Computed values

a dielectric-dependent hybrid + SOC predicts that the interface of BaSnO₃ with Sr₀.₅Pb₀.₅Zr₀.₂₅Sn₀.₇₅O₃ on a (001) Sr₀.₅Pb₀.₅Zr₀.₂₅Sn₀.₇₅O₃ substrate (remark: this method failed a lab check: barrier for electrons) has a conduction band discontinuity ΔEc (positive if higher in the second layer) of 2.055 eV.
r2SCAN meta-GGA predicts that Sr₂AgSi (P2₁/m, monoclinic) has an absorption cross section per particle volume (C_abs/V) for a small sphere immersed in water, 400 to 700 nm of 24 μm²/μm³ and an absorption cross section per particle volume (C_abs/V) for a small sphere immersed in water, 700 to 1350 nm of 5.3 μm²/μm³.
r2SCAN meta-GGA predicts that Hf₆N (P3̄1c, trigonal) has a modulus of rigidity (G) of 71.6 GPa, a Young modulus of 182 GPa, a Poisson's ratio of 0.27, a volumetric mass density of 13.1 g/cm3, a bulk modulus of elasticity of 133 GPa and a universal elastic anisotropy index of 0.20.
r2SCAN meta-GGA predicts that SrMgPd₅P₂ (P4/mmm, tetragonal) has an elastic constant C11 of 182 GPa, an elastic constant C12 of 76.6 GPa, an elastic constant C13 of 112 GPa, an elastic constant C33 of 184 GPa, an elastic constant C44 of 79.9 GPa and an elastic constant C66 of 45.8 GPa.
r2SCAN with HSE06 band edges gives C_N in Mg₂NbN₃ (C2/c, monoclinic) (Wyckoff position 8f (0.16, 0.43, 0.07)) (remark: further charges may be stable) a (0/-) defect level above the top of the valence band of 0.58 eV and a (0/-) defect level below the bottom of the conduction band of 1.72 eV.
TM predicts that Ca₂LaN₂ (R3̄m, rhombohedral) (remark: doubtful: it includes the strain energy of another functional's geometry) has an enthalpy of formation of -1.01 eV per atom.
HSE06 hybrid DFT gives Va_S in Ag₂HgSiS₄ (Pmn2₁, orthorhombic) (at (0, 0.39, 0.87), Wyckoff 2a) (remark: further charges may be stable) a (2+/0) defect level above the top of the valence band of 0.64 eV and a (2+/0) defect level below the bottom of the conduction band of 1.02 eV.
r2SCAN+U predicts that MgNiGeO4 (Imma) has a V/N of 10.3 Å3/atom.
r2SCAN meta-GGA predicts that Cs₂PbZnO₄ (I4̄, tetragonal) has an effective hole mass parallel to the ab plane of 2.8 mₑ and a hole effective mass along the c axis of 1.2 mₑ.
r2SCAN meta-GGA predicts that ScTiPt₂Cu₂Al₂ (P4̄m2, tetragonal) has an electric field gradient (EFG) Vzz at scandium nuclei of -0.45 ×10²¹ V/m², a ηQ(Sc) of 0.00, a Sc quadrupolar coupling magnitude of 2.39 MHz, a highest zero-field quadrupole resonance frequency of the Sc nuclei of 0.511 MHz, an electric field gradient (EFG) Vzz at titanium nuclei of 0.47 ×10²¹ V/m² and a ηQ(Ti) of 0.00.
r2SCAN meta-GGA predicts that Ag₅AuF₄ (Cm, monoclinic) has a V/N of 16.2 Å3/atom.
HSE06 hybrid DFT gives pre-perovskite PbTiO₃ (at p = 5 GPa) a calculated band-gap energy of 3.28 eV.
HSE06 hybrid DFT gives a (010)-oriented Ta₄Ga₂N surface (Pbam, orthorhombic) (d_slab = 14.7 Å) a calculated band-gap energy of 0.00 eV.
MACE-MPA-0 (machine-learned potential) gives TaRuCu₄ (F4̄3m, cubic) a softest optical mode frequency at q = 0 (negative if unstable) of 96.67 cm^-1.
r2SCAN meta-GGA gives YThCo₄B₄ (P4/mmm, tetragonal) a V/N of 12.2 Å3/atom.
r2SCAN meta-GGA gives SrDy₂S₄ (Pnma, orthorhombic) an average second-order on-site IFC of Sr atoms of 64 N/m, an average second-order on-site IFC of Dy atoms of 139 N/m and an average second-order on-site IFC of S atoms of 103 N/m.
r2SCAN+U predicts that MgMn₃CrO₈ (C2/m, monoclinic) has a Cr quadrupolar coupling magnitude of 3.20 MHz and a highest zero-field quadrupole resonance frequency of the Cr nuclei of 1.66 MHz.
r2SCAN meta-GGA predicts that Ca₂ZrTiSi₂O₁₀ (P1̄, triclinic) has an elastic constant C11 of 229 GPa, an elastic constant C12 of 87.3 GPa, an elastic constant C13 of 90.7 GPa, an elastic constant C22 of 250 GPa, an elastic constant C23 of 77.5 GPa and an elastic constant C33 of 202 GPa.
As measured, LiAlO2 (P41212) has a formation enthalpy of -1188.7 kJ/mol (γ, 298.15 K, solution calorimetry). revPBE predicts that γ-LiAlO₂ has an enthalpy of formation of -2.59 eV per atom.
r2SCAN meta-GGA predicts that Ca3YO4 (Cmmm) has a modulus of rigidity (G) of 86 GPa and a Young modulus of 211 GPa.
HSE06 hybrid DFT gives Au₄Sb₂Te₃ (C2/m, monoclinic) a calculated band-gap energy of 0.00 eV.
r2SCAN + SOC predicts that positive charge carriers (holes) in K₂Mg(NH₂)₄ (P2₁/c, monoclinic) (remark: The holes are so heavy that they may hop rather than move in bands, which the calculation assumes) has a Seebeck coefficient at room temperature and a carrier concentration of 1e+18 cm⁻³ of 777 μV K⁻¹, a Seebeck coefficient at room temperature and a carrier concentration of 1e+19 cm⁻³ of 578 μV K⁻¹, a Seebeck coefficient at room temperature and a carrier concentration of 1e+20 cm⁻³ of 380 μV K⁻¹ and a Seebeck coefficient at room temperature and a carrier concentration of 1e+21 cm⁻³ of 179 μV K⁻¹.
r2SCAN meta-GGA predicts that Sc₂Zr₂N₃ (C2/m, monoclinic) has an electric field gradient (EFG) Vzz at scandium nuclei of 0.74 ×10²¹ V/m², a ηQ(Sc) of 0.78, a Sc quadrupolar coupling magnitude of 3.95 MHz, a highest zero-field quadrupole resonance frequency of the Sc nuclei of 0.791 MHz, an electric field gradient (EFG) Vzz at zirconium nuclei of -6.37 ×10²¹ V/m² and a ηQ(Zr) of 0.01.
DFT (PBEsol) predicts that WC-type MoN (P6̄m2, hexagonal) (under +2.4% shear between [112̄0] and [0001]) has a density of states within about 0.2 eV of the Fermi energy of 0.537 states/eV per atom, an average Fermi velocity of 6.259 10⁵ m/s, an E_strained − E_unstrained of 2.070 meV per atom and a τ_shear of 2.970 GPa.